First-principles data

LaO14P5 (P2_1/c), neutral lanthanum vacancy defect (v(La)), La-rich chemical potentials; r²SCAN; defect formation energy: 19.32 eV
La4RuAg intermetallic (F-43m); r²SCAN; La-5d N(EF) per eV per La atom: 0.95; La-4f N(EF) per eV per La atom: 0.085; Ru-4d N(EF) per eV per Ru atom: 0.44; Ag-4d N(EF) per eV per Ag atom: 0.067
amorphous Zr70Y21Hf9 oxide; r2SCAN+rVV10 (remark: a learned potential made the glass); high-frequency relative permittivity (ε∞): 4.52; static permittivity εs: 23.5
yttrium iron nickel phosphide (Y2FeNi3P4) (P-4m2); r²SCAN; 4d-projected electron count per Y site in the occupied bands: 2.3; 3d-projected electron count per Fe site in the occupied bands: 6.9; EF-referenced center of mass of the occupied Fe 3d partial DOS: -2.42 eV; 3d-projected electron count per Ni site in the occupied bands: 8.8; EF-referenced center of mass of the occupied Ni 3d partial DOS: -2.79 eV; 3p-projected electron count per P site in the occupied bands: 3.7
lutetium indium rhodium oxide (Lu6In5RhO18) (Cm); r2SCANh (remark: the magnetic order is undecided); maximum local magnetic moment: 1.20 Bohr magnetons; saturation magnetization: 0.06 T
ScRhPtGa intermetallic (I-4m2); r²SCAN; Im ε_inter at ħω = 0.5 eV: 21; Im ε_inter at ħω = 0.75 eV: 18; Im ε_inter at ħω = 1 eV: 17; Im ε_inter at ħω = 1.25 eV: 16; Im ε_inter at ħω = 1.5 eV: 19; Im ε_inter at ħω = 2 eV: 19
Ca2O20Si8Th (I422), lithium atom occupying a calcium lattice site (Li(Ca)), growth conditions giving the lowest defect formation energy; r2SCAN with HSE06 band edges (remark: further charges may be stable); formation energy (charge 0, Fermi level at VBM): 1.74 eV; formation energy (charge -1, Fermi level at VBM): 3.82 eV
LaMgIn (Imma); r²SCAN; La-5d N(EF) per eV per La atom: 0.87; La-4f N(EF) per eV per La atom: 0.082; In-5s N(EF) per eV per In atom: 0.038; In-5p N(EF) per eV per In atom: 0.29